ordered Ba0.5Sr0.5Nb2O6 (P4/mmm, No. 123) by r2SCAN -> E_hull 86 meV atom⁻¹, cohesive energy 6.58 eV per atom, theoretical density 5.21 g/cc
lanthanum-calcium-titanium glass (44 at.% La, 30 at.% Ca and 26 at.% Ti) by r2SCAN (remark: a learned potential made the glass; the alloy has partly unmixed; this method failed its lab check) -> total thermal conductivity at 600 K 8.07 W/m-K